{"formula": "monoclinic HgPdSe2", "sg": "C2/m, #12", "xc": "HSE06", "calculated E_g^dir [eV]": 1.92, "calculated fundamental gap including spin–orbit effects [eV]": 1.11, "calculated direct band gap with SOC [eV]": 1.91}